DFT results

[HSE] 3C-SiC, C(Si)–V(Si) pair (remark: C_Si–v_Si can rearrange into a lower defect; shallow levels aren't counted): lowest charge at which the defect is stable = -1 e
[HSE] diamond cubic Si, Al(Si)–Siᵢ pair (remark: Al_Si–Si_i(+1) has rearranged away from the named sites; shallow levels aren't counted): lowest charge at which the defect is stable = 1 e
[HSE] α-quartz SiO₂, S(O)–Cuᵢ pair (remark: the host may rearrange around S_O–Cu_i(-1); shallow levels aren't counted): lowest charge at which the defect is stable = -1 e
[HSE] zinc-blende InP, C(P)–Zn(In) pair (remark: shallow levels aren't counted): lowest charge at which the defect is stable = -2 e